Calculated properties

GaAlP2 (P-4m2)
functional: r2SCAN
C_V,m at 50 K: 14.4 J/(mol K)
C_V,m at 100 K: 37.6 J/(mol K)
C_V,m at 200 K: 70.4 J/(mol K)
C_V,m at 298 K: 84.0 J/(mol K)
C_V,m at 600 K: 95.6 J/(mol K)
C_V,m at 1000 K: 98.0 J/(mol K)

FeSn4 intermetallic (No. 124)
functional: PBEsol+DMFT
Sommerfeld coefficient γ: 6.775 mJ/(mol K²)

CePd2Sn3 intermetallic (No. 57)
functional: r2SCAN
distance to the convex hull: 0.0 meV/atom
E_coh per atom: 4.35 eV/atom
density of states at the Fermi level: 0.41 per eV per atom
bare Sommerfeld coefficient: 5.76 mJ/(mol K²)
theoretical density: 8.65 g/cc

Pd14AgZn (Amm2)
functional: r2SCAN
distance to the convex hull: 27 meV/atom
E_coh per atom: 3.93 eV/atom
density of states at the Fermi level: 1.03 per eV per atom
bare Sommerfeld coefficient: 38.9 mJ/(mol K²)
theoretical density: 11.51 g/cc

magnesium cadmium sulfide (MgCdS2) (No. 160)
functional: r2SCAN
C_V,m at 50 K: 25.6 J/(mol K)
C_V,m at 100 K: 51.6 J/(mol K)
C_V,m at 200 K: 80.4 J/(mol K)
C_V,m at 298 K: 90.0 J/(mol K)
C_V,m at 600 K: 97.2 J/(mol K)
C_V,m at 1000 K: 98.8 J/(mol K)

rhombohedral Ir3Te8
functional: PET-OMAD-S (machine-learned potential)
lowest Γ-point phonon frequency excluding acoustic modes (imaginary reported as negative): 67.38 cm⁻¹
isotropically averaged linear thermal expansion coefficient (TEC) at 300 K: 8.664 10⁻⁶/K
Gruneisen gamma at 300 K: 1.253
C_p at 300 K: 267.2 J/(mol K)
S(298.15 K): 428.1 J/(mol K)

SrMgCu10 intermetallic (No. 47)
functional: r2SCAN
distance to the convex hull: 29 meV/atom
E_coh per atom: 3.57 eV/atom
density of states at the Fermi level: 0.30 per eV per atom
bare Sommerfeld coefficient: 8.5 mJ/(mol K²)
theoretical density: 7.09 g/cc

PdSe2Br6 (No. 2)
functional: r2SCAN+rVV10
C_V,m at 50 K: 115.2 J/(mol K)
C_V,m at 100 K: 171.0 J/(mol K)
C_V,m at 200 K: 206.1 J/(mol K)
C_V,m at 298 K: 216.0 J/(mol K)
C_V,m at 600 K: 222.3 J/(mol K)
C_V,m at 1000 K: 224.1 J/(mol K)

Mg3Zr intermetallic (No. 221)
functional: r2SCAN
distance to the convex hull: 37 meV/atom
E_coh per atom: 2.68 eV/atom
density of states at the Fermi level: 0.71 per eV per atom
bare Sommerfeld coefficient: 6.68 mJ/(mol K²)
theoretical density: 3.08 g/cc

sodium thallium telluride (NaTlTe2) (No. 187)
functional: r2SCAN+rVV10
distance to the convex hull: 57 meV/atom
E_coh per atom: 2.64 eV/atom
density of states at the Fermi level: 0.013 per eV per atom
bare Sommerfeld coefficient: 0.12 mJ/(mol K²)
theoretical density: 5.72 g/cc
formation energy per atom including spin-orbit coupling: -0.485 eV/atom

francium lithium americium oxide (FrLiAmO3) (No. 63)
functional: r2SCAN
distance to the convex hull: 0.0 meV/atom
density of states at the Fermi level: 0.26 per eV per atom
bare Sommerfeld coefficient: 3.66 mJ/(mol K²)
theoretical density: 8.15 g/cc
formation energy per atom including spin-orbit coupling: -2.449 eV/atom

PdPt3 intermetallic (No. 139)
functional: r2SCAN
distance to the convex hull: 0.0 meV/atom
E_coh per atom: 5.31 eV/atom
density of states at the Fermi level: 1.41 per eV per atom
bare Sommerfeld coefficient: 13.32 mJ/(mol K²)
theoretical density: 18.9 g/cc
formation energy per atom including spin-orbit coupling: -0.030 eV/atom

Nb3Al intermetallic (No. 123), shear strain of +4.5% between the [110] and [001] directions
functional: PBEsol+DMFT
Sommerfeld coefficient γ: 7.344 mJ/(mol K²)
experiment: unstrained Nb3Al (A15, Pm-3n): Sommerfeld coefficient 30 mJ/(mol K²) (unirradiated, derived from upper critical field slope, Hc2 slope and resistivity)

calcium lanthanum yttrium arsenide (CaLa2YAs4) (No. 10)
functional: r2SCAN+rVV10
distance to the convex hull: 87 meV/atom
E_coh per atom: 5.02 eV/atom
density of states at the Fermi level: 0.61 per eV per atom
bare Sommerfeld coefficient: 11.44 mJ/(mol K²)
theoretical density: 5.34 g/cc

CoTeI (No. 59)
functional: PBEsol+DMFT
Sommerfeld coefficient γ: 3.651 mJ/(mol K²)

calcium iridium zinc silicide (Ca2Ir3ZnSi4) (No. 115)
functional: r2SCAN
distance to the convex hull: 94 meV/atom
E_coh per atom: 5.33 eV/atom
density of states at the Fermi level: 0.49 per eV per atom
bare Sommerfeld coefficient: 11.6 mJ/(mol K²)
theoretical density: 8.20 g/cc
formation energy per atom including spin-orbit coupling: -0.759 eV/atom

Ta6Ba3Si4O26 (No. 189)
functional: r2SCAN
phonon entropy S_ph(50 K): 62 J/(mol K)
phonon entropy S_ph(100 K): 211 J/(mol K)
phonon entropy S_ph(200 K): 515 J/(mol K)
phonon entropy S_ph(298 K): 768 J/(mol K)
phonon entropy S_ph(600 K): 1326 J/(mol K)
phonon entropy S_ph(1000 K): 1790 J/(mol K)

L21 GaNi2Sc (110), d_slab = 4.2 Å
functional: PBEsol+DMFT
Sommerfeld coefficient γ: 6.008 mJ/(mol K²)

Rh4Y3B4C3 (No. 139)
functional: r2SCAN
distance to the convex hull: 29 meV/atom
E_coh per atom: 6.49 eV/atom
density of states at the Fermi level: 0.33 per eV per atom
bare Sommerfeld coefficient: 10.8 mJ/(mol K²)
theoretical density: 7.00 g/cc

ThNiSi (I41md)
functional: r2SCAN
distance to the convex hull: 0.0 meV/atom
E_coh per atom: 5.92 eV/atom
density of states at the Fermi level: 0.76 per eV per atom
bare Sommerfeld coefficient: 5.40 mJ/(mol K²)
theoretical density: 9.09 g/cc
formation energy per atom including spin-orbit coupling: -0.846 eV/atom

Cu5Au4Al intermetallic (No. 2)
functional: r2SCAN
distance to the convex hull: 10 meV/atom
E_coh per atom: 3.80 eV/atom
density of states at the Fermi level: 0.29 per eV per atom
bare Sommerfeld coefficient: 6.8 mJ/(mol K²)
theoretical density: 13.22 g/cc
formation energy per atom including spin-orbit coupling: -0.137 eV/atom

Ir5Cu intermetallic (No. 123)
functional: PBEsol+DMFT
Sommerfeld coefficient γ: 12.810 mJ/(mol K²)

Ca5Mg2In (Pbam)
functional: r2SCAN
distance to the convex hull: 59 meV/atom
E_coh per atom: 2.21 eV/atom
density of states at the Fermi level: 0.76 per eV per atom
bare Sommerfeld coefficient: 14.32 mJ/(mol K²)
theoretical density: 2.27 g/cc

YbPd5Ga2 intermetallic (No. 139)
functional: r2SCAN
distance to the convex hull: 20 meV/atom
E_coh per atom: 4.26 eV/atom
density of states at the Fermi level: 0.86 per eV per atom
bare Sommerfeld coefficient: 16.24 mJ/(mol K²)
theoretical density: 11.12 g/cc
formation energy per atom including spin-orbit coupling: -0.741 eV/atom

ZnInGa (C2/m)
functional: r2SCAN
distance to the convex hull: 62 meV/atom
E_coh per atom: 2.18 eV/atom
density of states at the Fermi level: 0.32 per eV per atom
bare Sommerfeld coefficient: 2.25 mJ/(mol K²)
theoretical density: 6.96 g/cc

CaLa2Ni9 intermetallic (No. 160)
functional: r2SCAN
distance to the convex hull: 4 meV/atom
E_coh per atom: 4.54 eV/atom
density of states at the Fermi level: 0.64 per eV per atom
bare Sommerfeld coefficient: 18.2 mJ/(mol K²)
theoretical density: 7.93 g/cc

sodium calcium copper hydride (NaCaCu2H6) (No. 225)
functional: r2SCAN, harmonic, at constant volume
C_V(298 K) from r2SCAN harmonic phonons: 137 J/(mol K)

TaNi14Cu intermetallic (No. 123)
functional: r2SCAN
distance to the convex hull: 54 meV/atom
E_coh per atom: 4.84 eV/atom
density of states at the Fermi level: 1.12 per eV per atom
bare Sommerfeld coefficient: 42.2 mJ/(mol K²)
theoretical density: 10.08 g/cc
formation energy per atom including spin-orbit coupling: -0.033 eV/atom

scandium iron germanide (ScFeGe) (No. 139), (100) face, d_slab = 7.8 Å
functional: PBEsol+DMFT
Sommerfeld coefficient γ: 20.481 mJ/(mol K²)

VNi2Ru intermetallic (No. 123)
functional: r2SCAN
distance to the convex hull: 4 meV/atom
E_coh per atom: 5.28 eV/atom
density of states at the Fermi level: 0.45 per eV per atom
bare Sommerfeld coefficient: 4.28 mJ/(mol K²)
theoretical density: 9.50 g/cc

zirconium vanadium carbide (Zr3VC4) (No. 65)
functional: PBEsol+DMFT
Sommerfeld coefficient γ: 8.064 mJ/(mol K²)

scandium platinum antimonide (ScPt5Sb) (No. 123)
functional: r2SCAN
distance to the convex hull: 0.0 meV/atom
E_coh per atom: 5.81 eV/atom
density of states at the Fermi level: 0.12 per eV per atom
bare Sommerfeld coefficient: 1.89 mJ/(mol K²)
theoretical density: 15.67 g/cc
formation energy per atom including spin-orbit coupling: -0.771 eV/atom